{"compound": "Mn4Ir7Ge6", "space_group": "Im-3m", "system": "193Ir nuclear gamma resonance (NGR) spectrum", "method": "DFT-r2SCAN", "mean isomer shift against Ir metal [mm/s]": -0.42}
{"compound": "Sr2Ir2O7", "space_group": "Imma", "system": "193Ir Mössbauer spectrum", "method": "DFT-r2SCAN", "mean isomer shift against Ir metal [mm/s]": -0.19}
{"compound": "Nb5Ir4Pt", "space_group": "P4/mmm", "system": "193Ir nuclear gamma resonance (NGR) spectrum", "method": "DFT-r2SCAN", "mean isomer shift against Ir metal [mm/s]": 1.12}
{"compound": "TbIr2Si2", "space_group": "P4/nmm", "system": "193Ir Mössbauer spectrum", "method": "DFT-r2SCAN", "mean isomer shift against Ir metal [mm/s]": 0.72}
{"compound": "ScIrSn", "space_group": "P-62m", "system": "193Ir nuclear gamma resonance (NGR) spectrum", "method": "DFT-r2SCAN", "mean isomer shift against Ir metal [mm/s]": 0.34}